When the 121Sb Mössbauer spectrum of La3Pt8Sb (R3m) is calculated with r²SCAN, the Sb isomer shift δ (vs. InSb) is -1.07 mm/s, the Sb Mössbauer quadrupole coupling constant e²qQ is -2.91 mm/s, the V<sub>zz</sub>(Sb) is 6.64 ×10²¹ V/m² and the antimony electric field gradient (EFG) asymmetry parameter is 0.00.
When Sb-121 Moessbauer spectrometry of Hf<sub>2</sub>CSb (R-3m) is calculated with r²SCAN, the Sb isomer shift δ (vs. InSb) is 0.46 mm/s, the Sb Mössbauer quadrupole coupling constant e²qQ is 7.03 mm/s, the V<sub>zz</sub>(Sb) is -16.0 ×10²¹ V/m² and the antimony electric field gradient (EFG) asymmetry parameter is 0.00.
We ran r²SCAN+rVV10 on Sb-121 Moessbauer spectrometry of ordered Ba<sub>3</sub>Sb<sub>0.5</sub>P<sub>1.5</sub> (P2<sub>1</sub>/m) and found that its Sb isomer shift δ (vs. InSb) is 1.20 mm/s, its Sb Mössbauer quadrupole coupling constant e²qQ is 1.52 mm/s, its V<sub>zz</sub>(Sb) is -3.47 ×10²¹ V/m² and its antimony electric field gradient (EFG) asymmetry parameter is 0.38.
We ran r²SCAN on Sb-121 Moessbauer spectrometry of LaZnSbO (P4/nmm) and found that its Sb isomer shift δ (vs. InSb) is 0.89 mm/s, its Sb Mössbauer quadrupole coupling constant e²qQ is -1.04 mm/s, its V<sub>zz</sub>(Sb) is 2.38 ×10²¹ V/m² and its antimony electric field gradient (EFG) asymmetry parameter is 0.00.
We ran r²SCAN+rVV10 on Sb-121 Moessbauer spectrometry of Sn<sub>6</sub>SbTe<sub>3</sub>S<sub>2</sub> (C2/m) and found that its Sb isomer shift δ (vs. InSb) is -0.60 mm/s, its Sb Mössbauer quadrupole coupling constant e²qQ is 3.27 mm/s, its V<sub>zz</sub>(Sb) is -7.47 ×10²¹ V/m² and its antimony electric field gradient (EFG) asymmetry parameter is 0.67.
We ran r²SCAN on Sb-121 Moessbauer spectrometry of Li<sub>3</sub>CeSb<sub>2</sub> (P-3m1) and found that its Sb isomer shift δ (vs. InSb) is 1.50 mm/s, its Sb Mössbauer quadrupole coupling constant e²qQ is -0.72 mm/s, its V<sub>zz</sub>(Sb) is 1.64 ×10²¹ V/m² and its antimony electric field gradient (EFG) asymmetry parameter is 0.02.
When Sb-121 Moessbauer spectrometry of Y<sub>8</sub>SbP<sub>3</sub>Te<sub>4</sub> (R-3m) is calculated with r²SCAN+rVV10, the Sb isomer shift δ (vs. InSb) is 1.65 mm/s, the Sb Mössbauer quadrupole coupling constant e²qQ is -0.42 mm/s, the V<sub>zz</sub>(Sb) is 0.95 ×10²¹ V/m² and the antimony electric field gradient (EFG) asymmetry parameter is 0.00.
When Sb-121 Moessbauer spectrometry of ZrPdSb (Pnma) is calculated with r²SCAN, the Sb isomer shift δ (vs. InSb) is 2.68 mm/s, the Sb Mössbauer quadrupole coupling constant e²qQ is -5.01 mm/s, the V<sub>zz</sub>(Sb) is 11.4 ×10²¹ V/m² and the antimony electric field gradient (EFG) asymmetry parameter is 0.57.
We ran r²SCAN+rVV10 on the 121Sb Mössbauer spectrum of LaY2Sb (Cmcm) and found that its Sb isomer shift δ (vs. InSb) is 1.76 mm/s.
We ran r²SCAN on the 121Sb Mössbauer spectrum of ScGeSbO6 (P42nm) and found that its Sb isomer shift δ (vs. InSb) is 8.28 mm/s, its Sb Mössbauer quadrupole coupling constant e²qQ is 1.99 mm/s, its V<sub>zz</sub>(Sb) is -4.54 ×10²¹ V/m² and its antimony electric field gradient (EFG) asymmetry parameter is 0.16.
We ran r²SCAN on Sb-121 Moessbauer spectrometry of Zr<sub>6</sub>PtSb<sub>2</sub> (P-62m) and found that its Sb isomer shift δ (vs. InSb) is 2.15 mm/s, its Sb Mössbauer quadrupole coupling constant e²qQ is -0.81 mm/s, its V<sub>zz</sub>(Sb) is 1.85 ×10²¹ V/m² and its antimony electric field gradient (EFG) asymmetry parameter is 0.00.
When Sb-121 Moessbauer spectrometry of SrCo<sub>2</sub>SbN (Cmcm) is calculated with r²SCAN, the Sb isomer shift δ (vs. InSb) is 1.98 mm/s, the Sb Mössbauer quadrupole coupling constant e²qQ is 1.60 mm/s, the V<sub>zz</sub>(Sb) is -3.65 ×10²¹ V/m² and the antimony electric field gradient (EFG) asymmetry parameter is 0.21.